DFT results

[LDA] ZrAsS [Immm]: cell volume V (Z = 4) = 218.6 Å³
[PBEsol] Rb2Cs4PAs [P-6m2]: cell volume V = 343.4 Å³, number of atoms in the cell = 8
[PET-OMat-S (machine-learned potential)] Hf-Zr compound HfZr [Pm-3m]: cell volume V (2 atoms) = 44.96 Å³, volume per atom = 22.48 Å³
[r2SCAN+D3(BJ)] Sn2Zn3Te5 [I-4m2]: cell volume V = 679.6 Å³, number of formula units Z = 2
[r²SCAN] Fe-Co-Ni compound Fe2CoNi [Fm-3m]: cell volume V (16 atoms) = 184.2 Å³
[HSE06] Be3MgTe4 [P-43m]: cell volume V = 200.4 Å³, number of formula units Z = 1
[r²SCAN] titanium nickel germanide (TiNiGe) [R3m]: cell volume V (hexagonal axes, Z = 9) = 387.7 Å³, volume per atom = 14.36 Å³
[MACE-MPA-0 (machine-learned potential)] potassium scandium tin oxide (KScSn2O6) [P4/mmm]: cell volume V = 131.5 Å³, number of atoms in the cell = 10